Calculated properties

VTiN in P3m1, trigonal, (11-20) slab, d_slab = 5.8 Å
functional: DFT (r2SCAN)
remark: doubtful
surface energy: 2.88 J/m^2

α-Al4SiC4, carbon self-interstitial (C_i), at the defect's most favorable μ limit
functional: r2SCAN with HSE06 band edges
remark: further charges may be stable
E_form at the VBM (q = -2): 6.27 eV

SnCd4Ca5 in P4/mmm, tetragonal
functional: DFT-LDA
remark: doubtful: it includes the strain energy of another functional's geometry
E_form: -0.44 eV/atom

NiNbHf2 in P4/mmm, tetragonal
functional: DFT (r2SCAN)
shortest Hf–Ni distance: 2.76 Å
shortest Hf–Nb distance: 2.98 Å

AlPd2Ti2Sb in I-42d, tetragonal, interstitial hydrogen (H_i), at the defect's most favorable μ limit
functional: r2SCAN with HSE06 band edges
E_form at the VBM (q = +1): 0.53 eV
E_form at the VBM (q = 0): 1.37 eV
E_form at the VBM (q = -1): 2.23 eV

Zn3CdSe3Te in Cm, monoclinic, uniaxial strain ε = -3% along [001]
functional: DFT (PBEsol)
minimum optical phonon frequency ω_min at the Γ point (imaginary modes negative): 29.07 cm⁻¹

Zn3Cu2Ca in P6/mmm, hexagonal
functional: PET-OMAD-S (machine-learned potential)
remark: without LO-TO splitting
highest phonon wavenumber at q = 0 (without LO–TO splitting): 255 cm⁻¹

In3Al2P3As2 in R3m, at 2 GPa
functional: PET-OMat-S (machine-learned potential)
V/N: 24.5 Å^3/atom

ZrHf5 in P-62m, hexagonal
functional: DFT (r2SCAN)
interband part of Im ε(ω) at a photon energy of 3 eV: 18
interband part of Im ε(ω) at a photon energy of 5 eV: 6.5

RhRu2V3 in P4/mmm, tetragonal
functional: DFT (r2SCAN)
Ru-site V_zz: 0.29 ×10²¹ V/m²
EFG asymmetry (Ru): 0.00
magnitude of e²qQ/h at the Ru site: 3.22 MHz
highest Ru NQR frequency: 0.967 MHz
Rh-site V_zz: 2.07 ×10²¹ V/m²
EFG asymmetry (Rh): 0.00

TaLa2NaS6 in R3, rhombohedral
functional: DFT (PBEsol)
V/N: 24.1 Å^3/atom

film of fcc Al(111) on fluorite-type NiSi2(111)
functional: r2SCAN+rVV10
interfacial work of separation: 1.78 J/m^2
minimum interfacial distance: 2.46 Å
ΔΦ (film relative to the substrate): -0.571 eV

film of cubic SrPd2(100) on tetragonal TiAl3(001)
functional: r2SCAN+rVV10
interfacial work of separation: 3.35 J/m^2
minimum interfacial distance: 2.52 Å
ΔΦ (film relative to the substrate): -0.38 eV

Mo15Ta in Pm-3m, cubic, +0.5% (001) biaxial strain
functional: SevenNet-0 (machine-learned potential)
V/N: 16.1 Å^3/atom

V2AlTlO8 in C2/m, monoclinic
functional: DFT (r2SCAN)
stiffness coefficient c44: 48.6 GPa
stiffness coefficient c55: 47.8 GPa
stiffness coefficient c66: 50.2 GPa
stiffness coefficient c15: 16.7 GPa
stiffness coefficient c25: -2.4 GPa
stiffness coefficient c35: 13.3 GPa

CrAs2Se6 in R3, rhombohedral
functional: PBEsol+DMFT
maximum PM-phase persistent d-shell moment: 2.911 Bohr magnetons
largest equal-time local magnetic moment of any d shell: 3.208 Bohr magnetons

BaCoSe2O6 in Pnma, orthorhombic
functional: r2SCAN+U
E_form: -1.64 eV/atom

LiCrP2O7 in P21
functional: r2SCAN+U
stiffness coefficient c11: 164 GPa
stiffness coefficient c12: 46.8 GPa
stiffness coefficient c13: 54.5 GPa
stiffness coefficient c22: 134 GPa
stiffness coefficient c23: 59.2 GPa
stiffness coefficient c33: 143 GPa

C12H10CoN2O6 in C2/c, monoclinic
functional: r2SCAN+rVV10
electron band mass: 6.90 m_e

CuNbHf in P4/nmm, tetragonal
functional: DFT (r2SCAN)
total magnetic moment per atom: 0.00 μB per atom

Pb3GeO5 in P21, monoclinic
functional: DFT (r2SCAN)
ε_s: 19.1

LaCu2In in Fm-3m, (100) surface, ending in 2 Cu over LaIn
functional: DFT (r2SCAN)
work function Φ: 3.70 eV

Zr3Si4C7 in R3m, rhombohedral
functional: DFT (PBEsol)
V/N: 12.7 Å^3/atom

CsHI2 in I4/mcm
functional: MACE-MPA-0 (machine-learned potential)
Voigt–Reuss–Hill shear modulus: 5.16 GPa
Young's modulus (Voigt–Reuss–Hill average): 13.00 GPa
stiffness matrix element C11: 16.68 GPa
stiffness matrix element C12: 7.95 GPa
stiffness matrix element C13: 4.83 GPa
stiffness matrix element C33: 13.57 GPa

Ir4LaB4 in P42/n, tetragonal, (0 0 1) slab, d_slab = 5.9 Å
functional: hybrid DFT (HSE06)
work function Φ: 4.29 eV

InZr3Sc3 in P63/m, hexagonal
functional: DFT (r2SCAN)
d(log moment)/d(log volume): 2.24
bulk modulus: 74.2 GPa

LaSc2Fe9 in R-3m
functional: DFT (r2SCAN)
density of states at the Fermi energy: 0.64 per eV per atom

ScZrFeRu in F-43m
functional: DFT (r2SCAN)
Sc 3d projected DOS at the Fermi level (states/eV per Sc atom): 0.21
Zr 4d projected DOS at the Fermi level (states/eV per Zr atom): 0.29
Fe 3d projected DOS at the Fermi level (states/eV per Fe atom): 0.60
Ru 4d projected DOS at the Fermi level (states/eV per Ru atom): 0.24

Co2HfY in P4/mmm, tetragonal
functional: DFT (r2SCAN)
net magnetization: 0.22 T
electron spin polarisation at ε_F: 47 %

PdAg in C2/m
functional: DFT (r2SCAN)
unscreened Drude plasma energy: 5.58 eV
minimum unscreened plasma energy over polarizations: 5.03 eV
−ε_1/ε_2 at 633 nm: 0.41
solar absorptance of an opaque sample: 37 %
visible light transmission (VLT) through a 10 nm film: 29 %
width of the photon-energy range with hyperbolic dispersion: 0.00 eV

VTaS4 in C2/m, monoclinic
functional: HSEsol
total magnetic moment per atom: 0.33 μB per atom

MgBF5 in C2/c, monoclinic
functional: hybrid DFT (HSE06)
calculated E_g: 9.92 eV